DFT results

hybrid DFT (HSE06) run on Si7C (space group P-43m, #215) finished: formation enthalpy = 0.2 eV/atom
r2SCAN+SOC run on VTiTa3C5 (space group R3m, #160), neutral Ta-site vacancy (site 2 of 3), 40-atom cell (remark: doubtful: the cells may differ in a second way, such as a distortion that only some of them made, so their differences needn't come from the stated change) finished: DOS near EF (about ±0.4 eV) = 0.312 states/eV per atom